First-principles data

Within r2SCAN meta-GGA, Y<sub>2</sub>Pd<sub>2</sub>Zn<sub>15</sub> in R-3m, #166 is found to have a Fermi-level density of states of 0.36 per eV per atom.
A H interstitial in Heusler Ru<sub>2</sub>TiSn was studied in r²SCAN with HSE06 band edges, where its trap level E<sub>t</sub> − E<sub>v</sub> (+/0) equals 0.58 eV and its trap depth E<sub>c</sub> − E<sub>t</sub> (+/0) equals 0.09 eV.
PtS<sub>2</sub> in P6<sub>3</sub>mc, #186 was studied in r²SCAN+rVV10, where its average partial charge on platinum by Bader partitioning equals 0.53 e and its average partial charge on sulfur by Bader partitioning equals -0.27 e.
Rb2NiVS4 in Fddd was studied in r²SCAN+rVV10, where its absolute value of eQV_zz/h at the nickel nucleus equals 54.7 MHz, its highest Ni NQR frequency equals 27.6 MHz, its V<sub>zz</sub>(V) equals -3.13 ×10²¹ V/m², its (V<sub>xx</sub> − V<sub>yy</sub>)/V<sub>zz</sub> at the V site equals 0.68, its absolute value of eQV_zz/h at the vanadium nucleus equals 3.94 MHz and its highest V NQR frequency equals 0.802 MHz.
Within r²SCAN+rVV10 with HSE06 band edges, a vanadium-on-Hg substitution in HgBeTe2 in I-42d (remark: further charges may be stable) is found to have a full width at half maximum of the emission band at room temperature for electron capture at charge +1 of 0.29 eV.
Within r²SCAN+rVV10, CsK3ZnSb2 in P63/mmc is found to have a hull distance of 3 meV/atom, an atomisation energy per atom of 2.11 eV per atom, a calculated density of 3.29 g/cm3 and a SOC-corrected formation energy of -0.568 eV per atom.
Electrons in Cu2GaAlSe4 in I-4 was studied in HSE06 with spin–orbit coupling, where its 600 K Seebeck coefficient when doped to 1e+18 carriers per cubic centimeter equals -340 μV/K, its 600 K Seebeck coefficient when doped to 1e+19 carriers per cubic centimeter equals -159 μV/K and its 600 K Seebeck coefficient when doped to 1e+20 carriers per cubic centimeter equals -55 μV/K.
The (001) surface of CH<sub>3</sub>NH<sub>3</sub>AsO<sub>2</sub>·H<sub>2</sub>O in P2<sub>1</sub>, #4 (terminated by H over O) was studied in r²SCAN+rVV10, where its surface energy per unit area equals 0.26 J/m^2.
Within optB88-vdW, alpha-LiAlSi<sub>2</sub>O<sub>6</sub> is found to have a bulk modulus K of 140 GPa. When LiAlSi2O6 (C2/c) is measured, the bulk modulus is 144 GPa (spodumene HT-C2/c).
Within r²SCAN+rVV10, Na<sub>3</sub>CrPu<sub>2</sub>Te<sub>6</sub> in C2/m, #12 is found to have an avg. Bader vol. (Na) of 10.2 Å³, an avg. Bader vol. (Cr) of 13.2 Å³, an avg. Bader vol. (Pu) of 23.1 Å³ and an avg. Bader vol. (Te) of 45.7 Å³.
Within r²SCAN shifted to the HSE06 gap, Pr3SiN3Se2 in R-3 (remark: 4f levels left out) is found to have a direct absorption onset at α = 1 μm⁻¹ of 3.12 eV, a theoretical offset of the absorption onset above the band gap of 0.14 eV, a direct absorption onset at α = 10 μm⁻¹ of 3.57 eV, an α<sub>direct</sub> at λ = 589 nm of 0.00 per μm and an ideal solar cell efficiency η (thickness L = 0.5 μm, direct absorption) of 3.5 %.
NaPt<sub>2</sub>Se<sub>3</sub> in P6<sub>3</sub>mc, #186 was studied in r2SCAN meta-GGA, where its hull distance equals 0.0 meV/atom, its atomisation energy per atom equals 4.02 eV per atom, its calculated density equals 7.84 g/cm3 and its SOC-corrected formation energy equals -0.658 eV per atom.